First-principles data

r2SCAN meta-GGA gives RuO₅P (C2/c) a magnetic moment per formula unit of 0.00 μB.
r²SCAN+U+rVV10 gives Cr₄O₅F₂ (C2/c) a magnetic moment per formula unit of 0.00 μB.
r2SCAN meta-GGA gives Ba₅P₄ (barium phosphide) (Cmce) a magnetic moment per formula unit of 0.00 μB.
r2SCAN meta-GGA gives Rb₂BaIrO₄ (rubidium barium iridium oxide) (P4̄m2) a magnetic moment per formula unit of 0.00 μB.
r²SCAN+rVV10 gives intermetallic CoNi₂Ag (R3̄m) (remark: another spin order may be lower) a magnetic moment per formula unit of 3.28 μB.
r²SCAN+rVV10 gives Ba2AsBr (R-3m) a magnetic moment per formula unit of 0.00 μB.
r2SCAN meta-GGA gives SnMn3STe3 (P3m1) (remark: another spin order may be lower) a magnetic moment per formula unit of 15.00 μB.
r2SCAN meta-GGA gives BaY₂Se₄ (barium yttrium selenide) (Pnma) a magnetic moment per formula unit of 0.00 μB.
r²SCAN+rVV10 predicts that Mo₃Si₄ (molybdenum silicide) (I4/mmm) has a magnetic moment per formula unit of 0.00 μB.
r²SCAN+rVV10 gives beta-TiBr₃ a magnetic moment per formula unit of 0.00 μB.
r2SCAN meta-GGA gives CsScO2 (P21/m) a magnetic moment per formula unit of 0.00 μB.
r2SCAN meta-GGA gives CuMnSeI (P4/nmm) a magnetic moment per formula unit of 0.00 μB.